Simulation summary

Task: estimate the r²SCAN result for Ca<sub>2</sub>Ag<sub>2</sub>SiO<sub>5</sub> (space group P2<sub>1</sub>/m, monoclinic).
Answer: unit cell volume (20 atoms) 336.4 Å³ and volume per atom 16.82 Å³

Q: What does r2SCAN+rVV10 give for β-tin selenide?
A: The unit-cell volume (Z = 4) is 211.5 Å³.

Task: estimate the MACE-MPA-0 (machine-learned potential) result for Mg<sub>2</sub>LaNbO<sub>6</sub> (space group I4/m, tetragonal).
Answer: unit cell volume 284.1 Å³ and number of atoms in the cell 20

Task: estimate the PET-OMAD-S (machine-learned potential) result for Ag<sub>3</sub>Pt (space group Pm-3m, cubic).
Answer: unit cell volume (4 atoms) 64.26 Å³

Q: What does PET-OMat-S (machine-learned potential) give for HfTiN (space group P3m1)?
A: The unit-cell volume is 42.26 Å³ and the number of formula units Z is 1.

Task: estimate the r²SCAN result for Sn6Ge (space group P-1).
Answer: conventional cell volume (28 atoms) 935.5 Å³

Task: estimate the rev-vdW-DF2 result for RaBaH<sub>4</sub> (space group Pmc2<sub>1</sub>, orthorhombic).
Answer: cell volume 229.6 Å³ and number of formula units Z 2

Q: What does HSE06 give for Ag<sub>2</sub>HgSnSe<sub>2</sub>Te<sub>2</sub> (space group Fmm2, orthorhombic)?
A: The cell volume (Z = 4) is 997.8 Å³.

Q: What does PET-MAD-S 1.6 (machine-learned potential) give for CuCdAlS<sub>3</sub> (space group Cm, monoclinic)?
A: The conventional cell volume (12 atoms) is 245.3 Å³.

Task: estimate the PET-OMat-S (machine-learned potential) result for Mg2NBr (space group R3m).
Answer: cell volume V (hexagonal axes, 12 atoms) 191.7 Å³

Task: estimate the r2SCAN+rVV10 result for CBi<sub>2</sub> (space group Pc, monoclinic).
Answer: cell volume (48 atoms) 1257 Å³

Q: What does GGA-PBE give for rhombohedral perovskite cesium germanium iodide?
A: The unit cell volume (hexagonal axes) is 686.6 Å³ and the number of formula units Z is 3.